Formula; Symmetry; Case; Functional; Remark; Highest optical phonon frequency at Γ [1/cm]
Ti4AuIn3; #123; -; DFT-PBEsol; without LO-TO splitting; 240
CaScS2; #166; -; PET-OMat-S (machine-learned potential); without LO-TO splitting; 293
Ca3TaN3; Cmcm; -; DFT-PBEsol; without LO-TO splitting; 795
CaCu4P2; #136; -; DFT-r2SCAN; without LO-TO splitting; 315
Bi6WO12; #148; [1-100], [11-20] shear strain component = +3%; DFT-PBEsol; without LO-TO splitting; 784
Nb2RuN; #187; -; DFT-HSE06; without LO-TO splitting; 534
Zr2PdAl3; #166; -; DFT-PBEsol; without LO-TO splitting; 454
double perovskite Ba2GdNbO6; #87; -; DFT-r2SCAN; without LO-TO splitting; 787
Ti4Ga2CN; P-3m1; -; PET-MAD-S 1.6 (machine-learned potential); without LO-TO splitting; 631
CrFe4Pd; #216; -; MACE-MPA-0 (machine-learned potential); without LO-TO splitting; 291
SrCuAs2O7; P21/c; -; DFT-r2SCAN; without LO-TO splitting; 918
Ni2CuAl3; P-3m1; -; DFT-HSE06; without LO-TO splitting; 336
Zr6AuSn; Pm-3; -; PET-OMAD-S (machine-learned potential); without LO-TO splitting; 220
FeIn2SbO7; #74; -; r2SCAN+U; without LO-TO splitting; 866
In5AlSb6; Pmm2; -; DFT-PBEsol; without LO-TO splitting; 296
Pb2CaAsBr2Cl; #123; -; DFT-PBEsol; without LO-TO splitting; 159
Hf2TiS5Se; #8; +3% strain applied along the [100] axis; r2SCAN+D3(BJ); without LO-TO splitting; 344
La6UO12; #148; -; DFT-r2SCAN; without LO-TO splitting; 691
Ca2AuBi; Fm-3m; -; DFT-PBEsol; without LO-TO splitting; 174
HfTi2InB; #123; -; DFT-PBEsol; without LO-TO splitting; 682
SrRhGe3; #107; 5 GPa; HSE12; without LO-TO splitting; 267
CaMgAg; Pnma; -; DFT-r2SCAN; without LO-TO splitting; 224
Ba2AuCu; #225; cell parameters taken from Ca2AuCu; DFT-HSE06; without LO-TO splitting; 136
Nb4Ir; I4/m; -; DFT-PBEsol; without LO-TO splitting; 266